formula  space group  method  theoretical E_g (direct) [eV]  theoretical band gap with SOC [eV]
orthorhombic Rb4BaSi3O9  Ama2  hybrid DFT (HSE06)  5.88  5.88